First-principles data

HSE06 + spin-orbit coupling predicts that CB electrons in chalcopyrite CuGaTe₂ has a Seebeck coefficient at 600 K and a carrier concentration of 1e+18 cm⁻³ of -508 μV/K, a Seebeck coefficient at 600 K and a carrier concentration of 1e+19 cm⁻³ of -323 μV/K, a Seebeck coefficient at 600 K and a carrier concentration of 1e+20 cm⁻³ of -179 μV/K and a Seebeck coefficient at 600 K and a carrier concentration of 1e+21 cm⁻³ of -81 μV/K.
HSE06 + spin-orbit coupling predicts that mobile holes (h⁺) in S5 Ta1 in P2₁/m, no. 11 has a Seebeck coefficient at 600 K and a carrier concentration of 1e+18 cm⁻³ of -12 μV/K, a Seebeck coefficient at 600 K and a carrier concentration of 1e+19 cm⁻³ of -12 μV/K, a Seebeck coefficient at 600 K and a carrier concentration of 1e+20 cm⁻³ of -13 μV/K and a Seebeck coefficient at 600 K and a carrier concentration of 1e+21 cm⁻³ of -15 μV/K.
HSE06 + spin-orbit coupling predicts that mobile holes (h⁺) in Al1 Ga1 In2 Te4 in C2, no. 5 has a Seebeck coefficient at 600 K and a carrier concentration of 1e+18 cm⁻³ of 572 μV/K, a Seebeck coefficient at 600 K and a carrier concentration of 1e+19 cm⁻³ of 437 μV/K, a Seebeck coefficient at 600 K and a carrier concentration of 1e+20 cm⁻³ of 245 μV/K and a Seebeck coefficient at 600 K and a carrier concentration of 1e+21 cm⁻³ of 85 μV/K.
HSE06 + spin-orbit coupling predicts that holes in Y3CuGeS7 in P63 has a Seebeck coefficient at 600 K and a carrier concentration of 1e+18 cm⁻³ of 656 μV/K, a Seebeck coefficient at 600 K and a carrier concentration of 1e+19 cm⁻³ of 458 μV/K, a Seebeck coefficient at 600 K and a carrier concentration of 1e+20 cm⁻³ of 263 μV/K and a Seebeck coefficient at 600 K and a carrier concentration of 1e+21 cm⁻³ of 90 μV/K.
HSE06 + spin-orbit coupling predicts that mobile holes (h⁺) in Cu1 Ga1 O4 Pt1 in Imma, no. 74 has a Seebeck coefficient at 600 K and a carrier concentration of 1e+18 cm⁻³ of 816 μV/K, a Seebeck coefficient at 600 K and a carrier concentration of 1e+19 cm⁻³ of 618 μV/K, a Seebeck coefficient at 600 K and a carrier concentration of 1e+20 cm⁻³ of 421 μV/K and a Seebeck coefficient at 600 K and a carrier concentration of 1e+21 cm⁻³ of 231 μV/K.
r2SCAN + spin-orbit coupling gives mobile holes (h⁺) in Al1 Cu2 In1 S1 Se3 in P1, no. 1 (remark: The undoped crystal's own electrons and holes change the coefficient by 10 μV/K or more up to 10¹⁹ per cm³ at 900 K, and the second set's often at heavier doping and lower temperature too. Those values hang on the gap, and on giving electrons and holes the same relaxation time. r2SCAN usually makes a gap too narrow. HSE06 gives these bands a gap of 1.55 eV) a Seebeck coefficient at 600 K and a carrier concentration of 1e+18 cm⁻³ of 707 μV/K, a Seebeck coefficient at 600 K and a carrier concentration of 1e+19 cm⁻³ of 512 μV/K, a Seebeck coefficient at 600 K and a carrier concentration of 1e+20 cm⁻³ of 319 μV/K and a Seebeck coefficient at 600 K and a carrier concentration of 1e+21 cm⁻³ of 152 μV/K.
r2SCAN + spin-orbit coupling predicts that mobile holes (h⁺) in Cl4 Cs2 I2 Pd1 in I4/mmm, no. 139 (remark: The undoped crystal's own electrons and holes change the coefficient by 10 μV/K or more up to 10¹⁸ per cm³ at 600 K and up to 10¹⁹ at 900 K, and the second set's often at heavier doping and lower temperature too. Those values, of which some even have their sign reversed, hang on the gap, and on giving electrons and holes the same relaxation time. r2SCAN usually makes a gap too narrow. HSE06 gives these bands a gap of 1.30 eV) has a Seebeck coefficient at 600 K and a carrier concentration of 1e+18 cm⁻³ of 428 μV/K, a Seebeck coefficient at 600 K and a carrier concentration of 1e+19 cm⁻³ of 473 μV/K, a Seebeck coefficient at 600 K and a carrier concentration of 1e+20 cm⁻³ of 285 μV/K and a Seebeck coefficient at 600 K and a carrier concentration of 1e+21 cm⁻³ of 127 μV/K.
r2SCAN + spin-orbit coupling predicts that holes in C6H4Cu2N4S2 in P21/c (remark: The undoped crystal's own electrons and holes change the coefficient by 10 μV/K or more up to 10¹⁹ per cm³ at 900 K, and the second set's often at heavier doping and lower temperature too. Those values hang on the gap, and on giving electrons and holes the same relaxation time. r2SCAN usually makes a gap too narrow. HSE06 gives these bands a gap of 2.05 eV) has a Seebeck coefficient at 600 K and a carrier concentration of 1e+18 cm⁻³ of 738 μV/K, a Seebeck coefficient at 600 K and a carrier concentration of 1e+19 cm⁻³ of 541 μV/K, a Seebeck coefficient at 600 K and a carrier concentration of 1e+20 cm⁻³ of 344 μV/K and a Seebeck coefficient at 600 K and a carrier concentration of 1e+21 cm⁻³ of 160 μV/K.
HSE06 + spin-orbit coupling predicts that CB electrons in ordered Mg₀.₄Cd₀.₆Se in I-4m2, no. 119 has a Seebeck coefficient at 600 K and a carrier concentration of 1e+18 cm⁻³ of -351 μV/K, a Seebeck coefficient at 600 K and a carrier concentration of 1e+19 cm⁻³ of -167 μV/K and a Seebeck coefficient at 600 K and a carrier concentration of 1e+20 cm⁻³ of -50 μV/K.
r2SCAN + spin-orbit coupling predicts that holes in BaCa2Bi2 in P-3m1 (remark: The undoped crystal's own electrons and holes change the coefficient by 10 μV/K or more up to 10¹⁸ per cm³ at 900 K, and the second set's often at heavier doping and lower temperature too. Those values hang on the gap, and on giving electrons and holes the same relaxation time. r2SCAN usually makes a gap too narrow. HSE06 gives these bands a gap of 1.18 eV) has a Seebeck coefficient at 600 K and a carrier concentration of 1e+18 cm⁻³ of 642 μV/K, a Seebeck coefficient at 600 K and a carrier concentration of 1e+19 cm⁻³ of 446 μV/K, a Seebeck coefficient at 600 K and a carrier concentration of 1e+20 cm⁻³ of 264 μV/K and a Seebeck coefficient at 600 K and a carrier concentration of 1e+21 cm⁻³ of 128 μV/K.
HSE06 + spin-orbit coupling gives mobile holes (h⁺) in Ca1 Mo1 O4 in I4₁/amd, no. 141 (remark: The holes are so heavy that they may hop rather than move in bands, which the calculation assumes) a Seebeck coefficient at 600 K and a carrier concentration of 1e+18 cm⁻³ of 866 μV/K, a Seebeck coefficient at 600 K and a carrier concentration of 1e+19 cm⁻³ of 668 μV/K, a Seebeck coefficient at 600 K and a carrier concentration of 1e+20 cm⁻³ of 470 μV/K and a Seebeck coefficient at 600 K and a carrier concentration of 1e+21 cm⁻³ of 275 μV/K.
HSE06 + spin-orbit coupling gives mobile holes (h⁺) in orthorhombic BaSi₂ a Seebeck coefficient at 600 K and a carrier concentration of 1e+18 cm⁻³ of 594 μV/K, a Seebeck coefficient at 600 K and a carrier concentration of 1e+19 cm⁻³ of 397 μV/K, a Seebeck coefficient at 600 K and a carrier concentration of 1e+20 cm⁻³ of 213 μV/K and a Seebeck coefficient at 600 K and a carrier concentration of 1e+21 cm⁻³ of 79 μV/K.